W₂CoRh₅ intermetallic (#38) was studied in r²SCAN, where its unsigned on-site spin magnetic moment (W, w/ SOC) equals 0.15 Bohr magnetons, its unsigned on-site spin magnetic moment (Co, w/ SOC) equals 1.66 Bohr magnetons, its unsigned on-site spin magnetic moment (Rh, w/ SOC) equals 0.13 Bohr magnetons and its net spin moment with SOC equals 1.73 μB per formula unit.